| crystal | symmetry | case | theory | remark | result |
|---|---|---|---|---|---|
| AgCo4Ta | F-43m | Au substituting for Ag (Au_Ag), 1 in 4 | HSE06 | doubtful: the cells may be in different spin or electronic states, so their differences needn't come from the stated change | electronic density of states near the Fermi level (within about 0.4 eV) 0.360 states/eV per atom; degree of spin polarisation around E_F -20.73 %; total spin magnetic moment of the cell 23.95 Bohr magnetons; highest spin magnetic moment among all atomic sites 1.918 Bohr magnetons |
| In3Au12Fe | P4/mmm | - | r²SCAN | - | electronic density of states near the Fermi level (within about 0.4 eV) 0.410 states/eV per atom; degree of spin polarisation around E_F -24.83 %; highest spin magnetic moment among all atomic sites 3.328 Bohr magnetons |
| AlOs4 | I4/m | - | optB86b-vdW | - | electronic density of states near the Fermi level (within about 0.4 eV) 0.960 states/eV per atom |
| Ta4MoS3Se7 | Cm | As substituting for S (site 3 of 3), 1 in 9 | r²SCAN+D3(BJ) | - | electronic density of states near the Fermi level (within about 0.4 eV) 0.522 states/eV per atom |
| Ti8CoIr | P21/m | +0.75% shear strain between [001] and [100] | PBEsol | - | electronic density of states near the Fermi level (within about 0.4 eV) 1.264 states/eV per atom; strain-induced change in total energy 0.170 meV/atom; shearing stress 0.484 GPa |
| Cu4ZrMg | F-43m | - | PBEsol | - | electronic density of states near the Fermi level (within about 0.4 eV) 0.488 states/eV per atom |
| Ni6ScGe4 | P-6m2 | Sn substituting for Ge (Sn_Ge) (9-fold site), 1 in 12 | PBEsol | - | electronic density of states near the Fermi level (within about 0.4 eV) 0.517 states/eV per atom |
| Al6PSb5 | Pmmm | at 4.5 GPa | BEEF-vdW | - | electronic density of states near the Fermi level (within about 0.4 eV) 0.470 states/eV per atom |
| IrCoBaAs2 | F222 | - | r²SCAN | - | electronic density of states near the Fermi level (within about 0.4 eV) 0.602 states/eV per atom; highest Γ-point phonon frequency of the simulation cell 262.0 cm-1; formation energy referenced to the I4/mmm phases of BaIr2As2 and BaCo2As2 8.686 meV/atom |
| TaRuN2 | P321 | - | r²SCAN+SOC | - | electronic density of states near the Fermi level (within about 0.4 eV) 0.503 states/eV per atom |
| WTa3Si2C6 | P3m1 | - | BEEF-vdW | - | electronic density of states near the Fermi level (within about 0.4 eV) 0.391 states/eV per atom |
| Fe2Si | P-3m1 | Sb substituting for Si (Sb_Si), 25% Sb | WC | - | electronic density of states near the Fermi level (within about 0.4 eV) 0.766 states/eV per atom; degree of spin polarisation around E_F 18.18 %; total spin magnetic moment of the cell 9.14 Bohr magnetons; highest spin magnetic moment among all atomic sites 2.503 Bohr magnetons |
| Mn6LuSe8 | Fm-3m | -1% uniaxial strain along [111] | r²SCAN | not the ground state | electronic density of states near the Fermi level (within about 0.4 eV) 0.236 states/eV per atom; degree of spin polarisation around E_F 35.10 %; highest spin magnetic moment among all atomic sites 4.469 Bohr magnetons; strain-induced change in total energy 0.188 meV/atom; longitudinal stress in uniaxial tension (+) or compression (−) -0.207 GPa |
| δ-SnAu | - | Cr substituting for Au (Cr_Au), 1 in 16 | HSE06 | doubtful | electronic density of states near the Fermi level (within about 0.4 eV) 0.283 states/eV per atom; total spin magnetic moment of the cell 4.468 Bohr magnetons |
| In12ZrY19 | C2 | - | r²SCAN+SOC | - | electronic density of states near the Fermi level (within about 0.4 eV) 0.808 states/eV per atom |
| Ti8CN3 | P-4m2 | B substituting for N (B_N) (site 1 of 2), 1 in 6 | PBEsol | - | electronic density of states near the Fermi level (within about 0.4 eV) 0.633 states/eV per atom |
| Nb2Mo6C3N5 | P3m1 | - | r²SCAN | - | electronic density of states near the Fermi level (within about 0.4 eV) 0.314 states/eV per atom |
| gamma'-MoC | P63/mmc | - | LDA | - | electronic density of states near the Fermi level (within about 0.4 eV) 0.398 states/eV per atom |
| ZrTaCSn | P3m1 | - | AM05 | - | electronic density of states near the Fermi level (within about 0.4 eV) 0.449 states/eV per atom |
| Sc2ZrInO | P4/mmm | - | PBEsol | - | electronic density of states near the Fermi level (within about 0.4 eV) 0.742 states/eV per atom |
| NiPdLa4 | P4/mcc | - | HSE06 | - | electronic density of states near the Fermi level (within about 0.4 eV) 0.913 states/eV per atom |
| PtNi2Ba2 | P-3m1 | - | LAK | - | electronic density of states near the Fermi level (within about 0.4 eV) 0.772 states/eV per atom |
| NiCoB | Fdd2 | Ga substituting for Co (Ga_Co), 1 in 8 | r²SCAN+rVV10 | - | electronic density of states near the Fermi level (within about 0.4 eV) 0.655 states/eV per atom |
| Ta3WO6 | R3 | Hf substituting for Ta (site 3 of 3), 1 in 12 | HSE12 | doubtful: the cells may differ in a second way, such as a distortion that only some of them made, so their differences needn't come from the stated change | electronic density of states near the Fermi level (within about 0.4 eV) 0.140 states/eV per atom |
| TiMnAgSe4 | Imma | - | r²SCAN | - | electronic density of states near the Fermi level (within about 0.4 eV) 0.309 states/eV per atom; highest spin magnetic moment among all atomic sites 3.996 Bohr magnetons |
| Ni3CuCs4As4 | P1 | - | PBEsol | - | electronic density of states near the Fermi level (within about 0.4 eV) 0.603 states/eV per atom; formation energy referenced to the C2/m phases of CsCuAs and CsNiAs 1.871 meV/atom |
| Ni2IrHf5 | Fmmm | - | LDA | - | electronic density of states near the Fermi level (within about 0.4 eV) 1.005 states/eV per atom |
| ReUB3 | P63/mmc | Sc substituting for U (Sc_U), 1 in 12 | r²SCAN | doubtful | electronic density of states near the Fermi level (within about 0.4 eV) 0.595 states/eV per atom |
| Al2InTlRh8Sc4 | I4/mmm | - | HISS | - | electronic density of states near the Fermi level (within about 0.4 eV) 0.158 states/eV per atom |
| ε-Ni3N | - | neutral Ni vacancy (V_Ni), 24-atom cell | r²SCAN | - | electronic density of states near the Fermi level (within about 0.4 eV) 0.655 states/eV per atom |
| Ga4Cu4InMg15 | C2 | - | r²SCAN | - | electronic density of states near the Fermi level (within about 0.4 eV) 0.351 states/eV per atom |
| Mo3Ta | P4/mmm | - | LDA | - | electronic density of states near the Fermi level (within about 0.4 eV) 0.526 states/eV per atom |